{"compound": "MnFe2Ni9", "space_group": "Cmmm", "method": "MEAM (force field)", "cell volume [Å³]": 270.2, "number of formula units Z": 2}
{"compound": "Mg2Zn2SnGeO8", "space_group": "C2/m", "method": "rigid-ion Morse (force field)", "cell volume (28 atoms) [Å³]": 306.1}
{"compound": "Y₆AsP₅", "space_group": "No. 12", "method": "r2SCAN", "unit cell volume (Z = 2) [Å³]": 557.8}
{"compound": "Pb₄SeSTe₂", "space_group": "No. 123", "method": "PBEsol", "unit-cell volume [Å³]": 243.7, "number of formula units Z": 1}
{"compound": "rock-salt EuS", "space_group": "Fm-3m", "method": "BEEF-vdW", "volume of the conventional unit cell (8 atoms) [Å³]": 210.4}
{"compound": "Nb₂CN", "space_group": "No. 139", "method": "PET-OMAD-S (machine-learned potential)", "unit-cell volume (32 atoms) [Å³]": 346.0}
{"compound": "A15 Cr3Ga", "space_group": "Pm-3n", "method": "HSE06+D3", "cell volume (Z = 2) [Å³]": 117.0}
{"compound": "InFe₂Ti", "space_group": "No. 123", "method": "r²SCAN+rVV10", "remark": "doubtful", "conventional cell volume (4 atoms) [Å³]": 60.57, "volume per atom [Å³]": 15.14}
{"compound": "YLaO₂Te", "space_group": "No. 107", "method": "r2SCAN", "unit cell volume (10 atoms) [Å³]": 208.0}
{"compound": "PtCu₄Hf", "space_group": "No. 216", "method": "PBEsol", "volume of the unit cell (Z = 4) [Å³]": 313.6}
{"compound": "VTi₂ZrSi₄", "space_group": "No. 47", "method": "r²SCAN+D3(BJ)-ATM", "unit cell volume [Å³]": 117.5, "number of formula units Z": 1}
{"compound": "PbAl2HfO6", "space_group": "P4/mmm", "method": "SevenNet-0+D3(BJ) (machine-learned potential)", "unit-cell volume (Z = 1) [Å³]": 102.5, "volume per atom [Å³]": 10.25}
{"compound": "CsGeTeS₂", "space_group": "No. 1", "method": "MACE-MPA-0 (machine-learned potential)", "unit cell volume (10 atoms) [Å³]": 378.6}
{"compound": "Hf₂Pb₃O₇", "space_group": "No. 139", "method": "HSE06+D3", "cell volume [Å³]": 349.7, "number of formula units Z": 2}
{"compound": "AgBaPO₄", "space_group": "No. 112", "method": "SevenNet-0 (machine-learned potential)", "cell volume [Å³]": 291.6, "number of atoms in the cell": 14, "volume per atom [Å³]": 20.83}
{"compound": "Nb₂N (niobium subnitride)", "space_group": "No. 58", "method": "r2SCAN", "volume of the conventional unit cell [Å³]": 80.76, "number of formula units Z": 2}